r2SCAN+rVV10 run on KAg3Po2 (C2/m) finished: cell volume per atom = 28.6 Å^3/atom
PET-MAD-S 1.6 (machine-learned potential) run on ordered Sn0.5Si6.5Pb (P-42m), ε_biax = -2.4% in the (001) plane finished: cell volume per atom = 22.5 Å^3/atom
DFT (r2SCAN) run on ordered Ba0.5Sr0.5V2N4 (P-31m) finished: cell volume per atom = 14.8 Å^3/atom
DFT (r2SCAN) run on CaPd2Zn2 (I4/mmm) finished: cell volume per atom = 18.7 Å^3/atom
PET-OMat-S (machine-learned potential) run on WRhO4 (Cmmm) (remark: doubtful: it relaxed to a cell whose proportions differ from the given one's by over 8%) finished: cell volume per atom = 11.4 Å^3/atom
DFT (r2SCAN) run on Sr3Pd2Ag9 (Immm) finished: cell volume per atom = 22.0 Å^3/atom
DFT (PBEsol) run on Al7N2P2As3 (Cm) finished: cell volume per atom = 17.7 Å^3/atom
DFT (r2SCAN) run on Cu3Si (Pmmn) finished: cell volume per atom = 11.6 Å^3/atom